DFT results

Ba3MnTa2O9 in P-3m1 by r²SCAN → calculated Kane energy E<sub>P</sub> of the lowest direct interband transition 0.00 eV